At the DFT (r2SCAN) level, Sn₃ZnNb₅ (P6₃/mcm, No. 193) shows an average atomic basin volume of niobium from Bader analysis of 16.6 Å^3, an average atomic basin volume of zinc from Bader analysis of 15.6 Å^3 and an average atomic basin volume of tin from Bader analysis of 22.7 Å^3.

At the r²SCAN+U+rVV10 level, TiCaCsBr₆ (C2, No. 5) shows an average atomic basin volume of cesium from Bader analysis of 39.5 Å^3, an average atomic basin volume of calcium from Bader analysis of 13.6 Å^3, an average atomic basin volume of titanium from Bader analysis of 10.4 Å^3 and an average atomic basin volume of bromine from Bader analysis of 40.6 Å^3.

According to DFT (r2SCAN), AlZn₂Mg₂ (P4/mbm, No. 127) has an average atomic basin volume of magnesium from Bader analysis of 7.0 Å^3, an average atomic basin volume of zinc from Bader analysis of 28.0 Å^3 and an average atomic basin volume of aluminum from Bader analysis of 20.5 Å^3.

According to DFT (r2SCAN), Ge (P4₂/mnm, No. 136) has an average atomic basin volume of germanium from Bader analysis of 24.9 Å^3.

At the DFT (r2SCAN) level, Pd8BiTe2 (Cm) shows an average atomic basin volume of palladium from Bader analysis of 17.1 Å^3, an average atomic basin volume of bismuth from Bader analysis of 20.5 Å^3 and an average atomic basin volume of tellurium from Bader analysis of 19.1 Å^3.

According to r²SCAN+rVV10, CuC10N2H6I4Cl2 (P-1) has an average atomic basin volume of copper from Bader analysis of 11.9 Å^3, an average atomic basin volume of carbon from Bader analysis of 10.4 Å^3, an average atomic basin volume of nitrogen from Bader analysis of 11.8 Å^3, an average atomic basin volume of hydrogen from Bader analysis of 6.1 Å^3, an average atomic basin volume of iodine from Bader analysis of 43.5 Å^3 and an average atomic basin volume of chlorine from Bader analysis of 33.2 Å^3.

According to DFT (r2SCAN), CsBa2Cr2H11 (I4/mmm) has an average atomic basin volume of cesium from Bader analysis of 40.1 Å^3, an average atomic basin volume of barium from Bader analysis of 26.7 Å^3, an average atomic basin volume of chromium from Bader analysis of 11.7 Å^3 and an average atomic basin volume of hydrogen from Bader analysis of 11.7 Å^3.

At the r²SCAN+rVV10 level, CdNaRbCl₄ (P2₁/m, No. 11) shows an average atomic basin volume of rubidium from Bader analysis of 28.6 Å^3, an average atomic basin volume of sodium from Bader analysis of 10.1 Å^3, an average atomic basin volume of cadmium from Bader analysis of 18.7 Å^3 and an average atomic basin volume of chlorine from Bader analysis of 35.4 Å^3.